Calculations on H in an interstitial position in rhombohedral GeI6K2O18 (space group R-3) (atomic chemical potentials pinned by the products of host decomposition) with r2SCAN with HSE06 band edges yield a formation energy with Fermi level at valence band top (charge +1) of -1.26 eV, a formation energy with Fermi level at valence band top (charge 0) of 1.69 eV and a formation energy with Fermi level at valence band top (charge -1) of 4.32 eV. With r2SCAN with HSE06 band edges, we obtain for Cl on O's site in tetragonal BaO2 (space group I4/mmm) (in equilibrium with the phases into which the crystal would decompose) a formation energy with Fermi level at valence band top (charge +1) of 1.48 eV and a formation energy with Fermi level at valence band top (charge -1) of 5.10 eV. With r2SCAN with HSE06 band edges, we obtain for F on the S site in orthorhombic AgAlP2S6 (space group Fdd2) (16b position, fractional coordinates 0.03, 0.27, 0.66, optimal growth conditions for forming the defect) a formation energy with Fermi level at valence band top (charge +1) of 0.45 eV and a formation energy with Fermi level at valence band top (charge -1) of 3.17 eV. With r2SCAN+rVV10 with HSE06 band edges, we obtain for Sr on the Rb site in monoclinic rubidium tetrabromoaurate (space group P21/c) (atomic chemical potentials pinned by the products of host decomposition) (remark: further charges may be stable) a formation energy with Fermi level at valence band top (charge +1) of -0.84 eV.